crystal & space group & method & net magnetic moment per formula unit [μB] \\
\hline
Sr2La2MgRu3O12 & P1 & r²SCAN & 6.0 \\
Mg2CoMnO4 & R3m & r2SCAN+U & 0.00 \\
BiPbTl$_{2}$ & P4/mmm, tetragonal & r²SCAN & 0.00 \\
Co$_{5}$MnTi$_{4}$ & P4/mmm, tetragonal & r²SCAN & 7.8 \\